Simulation summary

Task: estimate the r2SCAN result for Li2Mn3PuS6 (#12).
Answer: mean Bader basin volume (Li) 3.8 Å³, mean Bader basin volume (Mn) 11.2 Å³, mean Bader basin volume (Pu) 18.5 Å³ and mean Bader basin volume (S) 26.4 Å³

Q: What does r2SCAN+U give for Zn2FeWO6 (#1)?
A: The mean Bader basin volume (Zn) is 9.5 Å³, the mean Bader basin volume (Fe) is 9.4 Å³, the mean Bader basin volume (W) is 8.6 Å³ and the mean Bader basin volume (O) is 12.0 Å³.

Q: What does r2SCAN give for Sr2CoPdIn4 (#38)?
A: The mean Bader basin volume (Sr) is 20.2 Å³, the mean Bader basin volume (Co) is 19.6 Å³, the mean Bader basin volume (Pd) is 24.6 Å³ and the mean Bader basin volume (In) is 28.3 Å³.

Q: What does r2SCAN+rVV10 give for Tl2MnSb2S6 (#12)?
A: The mean Bader basin volume (Tl) is 29.3 Å³, the mean Bader basin volume (Mn) is 10.6 Å³, the mean Bader basin volume (Sb) is 18.2 Å³ and the mean Bader basin volume (S) is 26.8 Å³.

Task: estimate the r2SCAN+rVV10 result for CsZr2Br9 (#13).
Answer: mean Bader basin volume (Cs) 38.7 Å³, mean Bader basin volume (Zr) 12.8 Å³ and mean Bader basin volume (Br) 37.2 Å³

Task: estimate the r2SCAN result for Ti8VSb2 (Immm).
Answer: mean Bader basin volume (Ti) 14.3 Å³, mean Bader basin volume (V) 18.6 Å³ and mean Bader basin volume (Sb) 30.0 Å³

Q: What does r2SCAN give for Sr2Rh4ZnAs3 (#115)?
A: The mean Bader basin volume (Sr) is 17.1 Å³, the mean Bader basin volume (Rh) is 19.8 Å³, the mean Bader basin volume (Zn) is 13.7 Å³ and the mean Bader basin volume (As) is 19.2 Å³.

Task: estimate the r2SCAN result for Sc2Pt3Zn2 (#12).
Answer: mean Bader basin volume (Sc) 10.1 Å³, mean Bader basin volume (Pt) 23.2 Å³ and mean Bader basin volume (Zn) 14.0 Å³

Task: estimate the r2SCAN+rVV10 result for La8Sb3Te4S (#166).
Answer: mean Bader basin volume (La) 24.5 Å³, mean Bader basin volume (Sb) 43.0 Å³, mean Bader basin volume (Te) 43.2 Å³ and mean Bader basin volume (S) 31.9 Å³

Task: estimate the r2SCAN+rVV10 result for RbRhPuS3 (#11).
Answer: mean Bader basin volume (Rb) 27.1 Å³, mean Bader basin volume (Rh) 17.7 Å³, mean Bader basin volume (Pu) 19.3 Å³ and mean Bader basin volume (S) 28.9 Å³

Task: estimate the r2SCAN+rVV10 result for Ra4SrBr10 (#87).
Answer: mean Bader basin volume (Ra) 31.6 Å³, mean Bader basin volume (Sr) 20.5 Å³ and mean Bader basin volume (Br) 40.5 Å³

Task: estimate the r2SCAN result for La5Ni2Cu (#140).
Answer: mean Bader basin volume (La) 26.9 Å³, mean Bader basin volume (Ni) 23.2 Å³ and mean Bader basin volume (Cu) 29.5 Å³

Task: estimate the r2SCAN+rVV10 result for FrTlO (#12).
Answer: mean Bader basin volume (Fr) 38.9 Å³, mean Bader basin volume (Tl) 32.3 Å³ and mean Bader basin volume (O) 15.0 Å³

Task: estimate the r2SCAN+U result for Ba3MnTi2O9 (#186).
Answer: mean Bader basin volume (Ba) 21.1 Å³, mean Bader basin volume (Mn) 6.8 Å³, mean Bader basin volume (Ti) 6.9 Å³ and mean Bader basin volume (O) 12.4 Å³

Q: What does r2SCAN give for CsEu(CO3)2 (#15)?
A: The mean Bader basin volume (Cs) is 33.3 Å³, the mean Bader basin volume (Eu) is 15.4 Å³, the mean Bader basin volume (C) is 3.1 Å³ and the mean Bader basin volume (O) is 15.8 Å³.

Task: estimate the r2SCAN+rVV10 result for CsAgHfS3 (#11).
Answer: mean Bader basin volume (Cs) 35.6 Å³, mean Bader basin volume (Ag) 18.3 Å³, mean Bader basin volume (Hf) 12.4 Å³ and mean Bader basin volume (S) 28.3 Å³

Task: estimate the r2SCAN+rVV10 result for K5O2Br (#63).
Answer: mean Bader basin volume (K) 23.3 Å³, mean Bader basin volume (O) 24.6 Å³ and mean Bader basin volume (Br) 50.0 Å³

Task: estimate the r2SCAN+rVV10 result for Ba8As5Br (#82).
Answer: mean Bader basin volume (Ba) 29.3 Å³, mean Bader basin volume (As) 43.7 Å³ and mean Bader basin volume (Br) 39.0 Å³

Q: What does r2SCAN+rVV10 give for BaAg2Sb2 (#129)?
A: The mean Bader basin volume (Ba) is 27.7 Å³, the mean Bader basin volume (Ag) is 22.5 Å³ and the mean Bader basin volume (Sb) is 30.7 Å³.

Q: What does r2SCAN give for GdTa3O9 (C2/m)?
A: The mean Bader basin volume (Gd) is 14.3 Å³, the mean Bader basin volume (Ta) is 8.9 Å³ and the mean Bader basin volume (O) is 12.4 Å³.

Q: What does r2SCAN give for LaAu3Si2 (#12)?
A: The mean Bader basin volume (La) is 21.2 Å³, the mean Bader basin volume (Au) is 22.0 Å³ and the mean Bader basin volume (Si) is 15.6 Å³.

Q: What does r2SCAN+rVV10 give for Tl4Y3US8 (R-3m)?
A: The mean Bader basin volume (Tl) is 29.7 Å³, the mean Bader basin volume (Y) is 14.6 Å³, the mean Bader basin volume (U) is 20.9 Å³ and the mean Bader basin volume (S) is 29.3 Å³.

Task: estimate the r2SCAN result for IrAg2Ga8 (#12).
Answer: mean Bader basin volume (Ir) 22.6 Å³, mean Bader basin volume (Ag) 19.8 Å³ and mean Bader basin volume (Ga) 16.6 Å³

Task: estimate the r2SCAN result for ordered Ta0.5Nb0.5CuAl (#38).
Answer: mean Bader basin volume (Ta) 17.7 Å³, mean Bader basin volume (Nb) 16.1 Å³, mean Bader basin volume (Cu) 15.7 Å³ and mean Bader basin volume (Al) 10.4 Å³